First-principles data

We ran r2SCAN meta-GGA on GaAmO₃ (#194) and found that its unit cell volume is 133.1 Å³ and its number of formula units Z is 2.
We ran DFT-LDA on Pb₂SnTiS₆ (#6) and found that its volume of the unit cell is 240.2 Å³ and its number of formula units Z is 1.
We ran DFT (PBE) on SnSi₇ (#215) and found that its conventional cell volume is 176.7 Å³, its number of formula units Z is 1 and its volume per atom is 22.09 Å³.
When Cs3RbPd2H4 (Amm2) is calculated with DFT (PBEsol), the volume of the unit cell is 498.9 Å³ and the number of formula units Z is 2.
We ran r2SCAN meta-GGA on La₇YAl₈O₂₄ (#221) and found that its volume of the conventional unit cell is 430.4 Å³ and its number of atoms in the cell is 40.
When Al₇As₄Sb₃ (#146) is calculated with DFT (PBEsol), the cell volume (hexagonal axes) is 1070 Å³ and the number of atoms in the cell is 42.
We ran PET-OMAD-S (machine-learned potential) on Cs₂HgSiSe₄ (#82) and found that its cell volume is 522.6 Å³ and its number of formula units Z is 2.
We ran r2SCAN meta-GGA on TiAl (#51) and found that its cell volume (Z = 2) is 64.80 Å³.
We ran r2SCAN meta-GGA on HfBC (#194) and found that its volume of the conventional unit cell (6 atoms) is 56.43 Å³.
We ran r2SCAN meta-GGA on TaAlSi (#43) and found that its unit-cell volume is 368.2 Å³ and its number of formula units Z is 8.
When Ba4MgSn (P4/mmm) is calculated with N12, the conventional cell volume (6 atoms) is 282.5 Å³.
When Ta3B2 (P4/mbm) is calculated with SevenNet-0 (machine-learned potential), the cell volume V (Z = 2) is 127.5 Å³ and the volume per atom is 12.75 Å³.
We ran DFT (PBE) on Pt₃Sn (#139) and found that its volume of the conventional unit cell is 269.1 Å³ and its number of formula units Z is 4.
We ran PET-OMat-S (machine-learned potential) on Na₂LiClBr₂ (#156) and found that its unit cell volume (6 atoms) is 143.1 Å³ and its volume per atom is 23.85 Å³.
When BaPbCu₄O₄ (#119) is calculated with HSE06 hybrid DFT, the unit cell volume is 318.5 Å³ and the number of atoms in the cell is 20.
When Li2CaMgBr4Cl2 (P1) is calculated with r2SCAN meta-GGA, the conventional cell volume (Z = 1) is 247.7 Å³.
We ran DFT (PBEsol) on Ni₃Pt₃Al₂ (#69) and found that its unit cell volume (32 atoms) is 411.0 Å³.
We ran r2SCAN meta-GGA on CuMnS₂ (#33) and found that its unit cell volume (Z = 4) is 303.8 Å³.
We ran r²SCAN+rVV10 on La3ScO (Pm-3m) and found that its unit cell volume (Z = 1) is 132.8 Å³.
We ran PET-OMat-S (machine-learned potential) on NiPdCu₈In₂ (#71) and found that its cell volume V is 329.0 Å³, its number of atoms in the cell is 24 and its volume per atom is 13.71 Å³.
We ran r2SCAN meta-GGA on Sc₂NH₃ (#164) and found that its conventional cell volume is 48.54 Å³, its number of formula units Z is 1 and its volume per atom is 8.090 Å³.
We ran r2SCAN meta-GGA on MoRh₆Pt (#123) and found that its unit-cell volume (Z = 1) is 112.7 Å³ and its volume per atom is 14.09 Å³.
When ordered Rb₀.₂₅Na₀.₇₅F (#221) is calculated with AM05, the volume of the unit cell is 130.5 Å³ and the number of atoms in the cell is 8.
When TaNbP₂ (#25) is calculated with HSE12s, the cell volume is 124.5 Å³, the number of formula units Z is 2 and the volume per atom is 15.57 Å³.
We ran DFT (PBE) on Cs3CdBr5 (I4/mcm) and found that its cell volume V (Z = 4) is 1576 Å³.
We ran r²SCAN+U on NiOsO₃(OH) (#6) and found that its volume of the conventional unit cell is 65.10 Å³, its number of formula units Z is 1 and its volume per atom is 9.300 Å³.
We ran r²SCAN+U on Zn2Ti2O5 (Cm) and found that its cell volume V (144 atoms) is 1738 Å³.
When CsHPo (#38) is calculated with DFT (PBEsol), the unit-cell volume is 425.7 Å³, the number of formula units Z is 4 and the volume per atom is 35.48 Å³.
We ran r²SCAN+D3(BJ) on RbGeI3 (Pm-3m) and found that its unit-cell volume (5 atoms) is 203.9 Å³ and its volume per atom is 40.79 Å³.
We ran AM05 on Al2NP (R3m) and found that its cell volume V (hexagonal axes) is 180.1 Å³ and its number of formula units Z is 3.
When Mn₅Cu (#65) is calculated with r2SCAN meta-GGA (remark: doubtful: the cell isn't fully relaxed), the unit-cell volume is 161.9 Å³ and the number of formula units Z is 2.
When Li₂NiZnSb₂ (#122) is calculated with r2SCAN meta-GGA, the cell volume V (24 atoms) is 442.3 Å³.